First-principles data

We ran PET-OMat-S (machine-learned potential) on Ta10Si6C (P-31m) and found that its lowest optical phonon at the zone centre (negative if imaginary) is 93.67 cm⁻¹. We ran r2SCAN on tetragonal BaMnAs (P4/nmm, tetragonal) (remark: doubtful: it relaxed to a cell whose proportions differ from the given one's by over 8%) and found that its lowest optical phonon at the zone centre (negative if imaginary) is 56.42 cm⁻¹. We ran PET-MAD-S 1.6 (machine-learned potential) on Sn2PbSi5 (P-42m) (-2.25% uniaxial strain along [001], other dimensions held) and found that its lowest optical phonon at the zone centre (negative if imaginary) is 53.87 cm⁻¹. When SnZn4Se5 (Imm2) (+1% biaxial strain in the (001) plane) is calculated with PBEsol, the lowest optical phonon at the zone centre (negative if imaginary) is 20.57 cm⁻¹. We ran PET-OMAD-S (machine-learned potential) on trigonal ordered Ba₀.₅Ca₀.₅ZnSi (P3̄m1, trigonal) and found that its lowest optical phonon at the zone centre (negative if imaginary) is 84.90 cm⁻¹. We ran rigid-ion Morse (force field) on high-temperature hexagonal BaAl₂O₄ (+1.5% [11̄00] uniaxial strain, lateral dimensions fixed) and found that its lowest optical phonon at the zone centre (negative if imaginary) is 54.23 cm⁻¹. When BaPd2Ge (P63/mmc) is calculated with PBEsol, the lowest optical phonon at the zone centre (negative if imaginary) is 28.72 cm⁻¹. We ran PBEsol on rhombohedral V₂Ta₃ (R3̄m, rhombohedral) and found that its lowest optical phonon at the zone centre (negative if imaginary) is 117.0 cm⁻¹, its resistivity from phonons at 300 K (in the basal plane) is 29.95 μΩ cm, its resistivity from phonons at 300 K (along c) is 25.39 μΩ cm, its electron-phonon coupling constant λ is 0.981 and its electrons' mean free path at 300 K is 2.252 nm.